Simulation summary

CaLaNi in I4mm by r2SCAN => ρλ figure of merit for c-axis transport 18.59 10⁻¹⁶ Ω m²
YTiNb2Ge2 in P4mm, on the lattice of YScNb2Ge2 by r2SCAN => ρλ figure of merit for c-axis transport 23.88 10⁻¹⁶ Ω m²